Mg2PdGa3 [P63/mmc]
functional: r2SCAN
unscreened plasma energy of free electrons: 5.52 eV
least unscreened plasma energy over polarisations: 5.44 eV
lowest plasmon: 14.74 eV
plasmonic quality −ε1/ε2 at 633 nm: 0.58
sunlight absorbed by an opaque piece: 30 %
daylight through a 10 nm film: 14 %

Hg2Mg3SSe4 [R3m], +2.4% [0001] uniaxial strain
functional: r2SCAN
volume: 27.1 Å³ per atom

Li2AgIrF8 [Cmmm]
functional: r2SCAN
mean Bader charge (Li): 0.93 e
mean Bader charge (Ag): 1.22 e
mean Bader charge (Ir): 2.23 e
mean Bader charge (F): -0.66 e

hexagonal Mn3Sn [P6_3/mmc]
functional: r2SCAN
net magnetic moment: 0.00 μB per atom

CaTeO3 [P2_1]
functional: r2SCAN
remark: signs depend on the cell's orientation
Pockels coefficient (r63): 0.38 pm/V
Pockels coefficient (r12): 0.03 pm/V

gamma-Mg17Al12
functional: r2SCAN
colour CIELAB (L*): 94
colour CIELAB (a*): 0.00
colour CIELAB (b*): 0.00
colour CIELAB (C*): 0.00

P21/c GeS2(001) on Fm-3m NaBr(110)
functional: r2SCAN+rVV10
work of separation: 0.18 J/m²
shortest distance across: 2.94 Å
interface dipole: 0.02 eV

Li3Cu2HP4O14 [P-1]
functional: r2SCAN+U
energy above hull: 31 meV/atom
density: 3.08 g/cm³